DFT results

Within DFT-r2SCAN, the yttrium zirconium oxide Y2Zr2O7 (Amm2, No. 38) is found to have a conventional cell volume of 281.2 Å³ and a number of formula units Z of 2.
the titanium selenide Ti3Se4 (P63/m, No. 176) was studied in DFT-r2SCAN, where its unit cell volume equals 303.5 Å³ and its number of atoms in the cell equals 14.
brannerite-type MgV2O6 (C2/m) was studied in DFT-r2SCAN, where its unit cell volume equals 202.3 Å³ and its number of atoms in the cell equals 18.
Within GAM, LaSnN (P4/nmm) is found to have a cell volume V of 157.0 Å³ and a number of formula units Z of 2.